r2SCAN with HSE06 band edges predicts that a Na/AlAs (001) Schottky junction (remark: this method failed a lab check: a barrier's change between two contacts on one III–V crystal; this method failed a lab check: a barrier's change between two nitrides or other such compounds on Si or Ge) has an electron injection barrier of 0.60 eV and a hole injection barrier of 1.39 eV. r2SCAN+rVV10 with HSE06 band edges predicts that P4/mmm NbIr(101) on R-3 CaMgC2O6(10-11) (remark: this method failed a lab check: a barrier's change between two metals on one substrate) has an electron injection barrier of 2.60 eV and a hole injection barrier of 4.60 eV. r2SCAN+rVV10 with HSE06 band edges gives the fluorite-structured CaF<sub>2</sub> (111)/Os (0001) interface an electron injection barrier of 3.98 eV. r2SCAN with HSE06 band edges predicts that a Ti<sub>3</sub>AlC<sub>2</sub>/SiGe (110) Schottky junction (remark: this method failed its lab check) has an electron injection barrier of 0.49 eV and a hole injection barrier of 0.54 eV. r2SCAN with HSE06 band edges predicts that Mo3S4 on Si(110) (remark: this method failed its lab check) has an electron injection barrier of 0.18 eV and a hole injection barrier of 0.94 eV. r2SCAN+rVV10 with HSE06 band edges predicts that a cubic Laves phase ScNi<sub>2</sub> (100) contact on scheelite ZrGeO<sub>4</sub> (001) (remark: this method failed a lab check: a barrier's change between two metals on one substrate) has an electron injection barrier of 1.66 eV and a hole injection barrier of 4.16 eV. r2SCAN with HSE06 band edges predicts that a NiSi/Si (110) Schottky junction, with Er segregation (remark: this method failed its lab check; 4f levels left out) has an electron injection barrier of 0.35 eV and a hole injection barrier of 0.77 eV. r2SCAN+rVV10 with HSE06 band edges gives Im-3m V(111) on P63/mmc MoS2(0001) (remark: this method failed a lab check: a barrier's change between two metals on one substrate) an electron injection barrier of 0.883 eV and a hole injection barrier of 0.563 eV. r2SCAN+rVV10 with HSE06 band edges gives P63/mmc Zr(10-10) on Pmn21 Cu2HgSiSe4(110) (remark: this method failed a lab check: a barrier's change between two metals on one substrate) an electron injection barrier of -0.169 eV and a hole injection barrier of 1.21 eV. r2SCAN+rVV10 with HSE06 band edges predicts that a hexagonal AuSn (10-11) contact on cubic InSb (100) (remark: this method failed a lab check: a barrier's change between two metals on one substrate) has an electron injection barrier of -0.0894 eV. r2SCAN+rVV10 with HSE06 band edges predicts that an α-Ta (110) contact on palmierite-type Sr<sub>3</sub>V<sub>2</sub>O<sub>8</sub> (0001) (remark: this method failed a lab check: a barrier's change between two metals on one substrate) has an electron injection barrier of 0.432 eV and a hole injection barrier of 4.80 eV. r2SCAN+rVV10 with HSE06 band edges predicts that the rhombohedral perovskite-structured LaAlO<sub>3</sub> (11−20)/Ga (010) interface has an electron injection barrier of 1.47 eV. r2SCAN+rVV10 with HSE06 band edges gives a face-centered cubic Au (111) contact on cubic Ge (111), coincidence cell 3 (remark: this method failed a lab check: a barrier's change between two metals on one substrate) an electron injection barrier of 0.774 eV and a hole injection barrier of -0.103 eV. When Au on Ge is measured, the Schottky barrier for electrons is 0.59 eV (300 K, n-type) and the Schottky barrier for holes is 0.07 eV. r2SCAN+rVV10 with HSE06 band edges gives a cubic TiN (100) contact on hexagonal Na<sub>3</sub>P (0001) (remark: this method failed a lab check: a barrier's change between two metals on one substrate) an electron injection barrier of 0.180 eV and a hole injection barrier of 0.978 eV. r2SCAN+rVV10 with HSE06 band edges gives monolayer HfS2 on Ru(10-11) (remark: this method failed a lab check: a barrier's change between two contacts, against spectra) an electron injection barrier of 0.478 eV and a hole injection barrier of 1.575 eV. r2SCAN with HSE06 band edges gives a VP<sub>4</sub>/ZnO (000-1) Schottky junction (remark: this method failed its lab check) an electron injection barrier of -0.17 eV and a hole injection barrier of 2.67 eV.